a film of Pt$_{2}$Ge(11-21) (P-62m) on TaO$_{2}$(101) (P4$_{2}$/mnm) was studied in r2SCAN+rVV10, where its interfacial work of separation equals 2.41 J/m², its shortest distance across the interface equals 2.54 Å and its work function of Pt$_{2}$Ge minus that of TaO$_{2}$ equals 1.92 eV.
a film of NbN(10-11) (P-6m2) on W(111) (Im-3m) was studied in r2SCAN+rVV10, where its interfacial work of separation equals 5.11 J/m², its shortest distance across the interface equals 2.04 Å and its work function of NbN minus that of W equals -0.71 eV.